MgO₂Zn [#123], at 15 GPa by DFT (r2SCAN) → relative volume change -6.887 %
PPt₈Sc₂ [#123], at 3 GPa by DFT (r2SCAN) → relative volume change -1.296 %
Cs2TaOBr5 [I4mm], at 1.5 GPa by hybrid DFT (HSE06) → relative volume change -11.27 %
wurtzite magnesium telluride [#186], at 4 GPa by DFT (r2SCAN) → relative volume change -8.438 %
AsGa₂N [#160], at 12 GPa by DFT (r2SCAN) → relative volume change -9.210 %
In3GaPSb3 [R3m], at 0.5 GPa by DFT (r2SCAN) → relative volume change -0.976 %